| Crystal | Space group | System | Theory | Lowest Γ-point phonon frequency excluding acoustic modes (imaginary reported as negative) [cm⁻¹] |
|---|---|---|---|---|
| trigonal Bi$_{2}$O$_{2}$S | P$\bar{3}$m1, no. 164 | +2% biaxial strain parallel to (0001), zero out-of-plane strain | DFT (PBEsol) | 63.84 |
| cubic ZrAuIn | F$\bar{4}$3m, no. 216 | - | DFT (PBEsol) | 156.3 |
| monoclinic SrSnN$_{2}$O$_{8}$ | C2/m, no. 12 | - | SevenNet-l3i5 (machine-learned potential) | -56.16 |
| tetragonal ZrCuAg$_{2}$ | I4/mmm, no. 139 | - | BEEF-vdW | 110.5 |